First-principles data

DFT-LDA predicts that Mn2C (Pnnm) (spins parallel) has a net magnetic moment μ of 0.0 Bohr magnetons per atom.

r2SCAN meta-GGA predicts that W₂BiSe₃SBr₂Cl (P1) has a net magnetic moment μ of 0.0 Bohr magnetons per atom.

r2SCAN+U gives RbMnCl3·2H2O (P-1) a net magnetic moment μ of 0.0 Bohr magnetons per atom.

r2SCAN+U gives W₃O₁₃P₂ (P2₁/m) a net magnetic moment μ of 0.0 Bohr magnetons per atom.

r2SCAN+U predicts that MnV2O5 (Cmcm) has a net magnetic moment μ of 0.0 Bohr magnetons per atom.

r2SCAN meta-GGA gives SrCuF6 (R-3m) a net magnetic moment μ of 0.1 Bohr magnetons per atom.

r2SCAN meta-GGA predicts that Mg3MnTa2N6 (C2/m) has a net magnetic moment μ of 0.0 Bohr magnetons per atom.

r2SCAN meta-GGA gives V2NiCu (P2/m) a net magnetic moment μ of 0.0 Bohr magnetons per atom.

r2SCAN+rVV10 gives PuCs₂I₂Cl₄ (I4/mmm) a net magnetic moment μ of 0.0 Bohr magnetons per atom.

r2SCAN+U+rVV10 gives WCu₂O₄ (I-42d) a net magnetic moment μ of 0.0 Bohr magnetons per atom.

r2SCAN+U predicts that SnMnF₆ (R-3) has a net magnetic moment μ of 0.0 Bohr magnetons per atom.

r2SCAN meta-GGA gives V₃KSe₃ (P2₁/m) (remark: the magnetic order is undecided) a net magnetic moment μ of 0.0 Bohr magnetons per atom.